Compound, Symmetry, Case, Method, Result
TiSnO3, "P21/m, monoclinic", interstitial H atom, DD-RSH-CAM, transition level ε(1+/0) measured from the VBM 2.09 eV; transition level ε(1+/0) measured down from the CBM 1.62 eV
V3O7, "P1, triclinic", -, r2SCAN+U+rVV10, minimum V–O interatomic distance 1.55 Å